Ag2TlInI4 (P2/m) by DFT-PBEsol -> conventional cell volume 260.2 Å³, number of atoms in the cell 8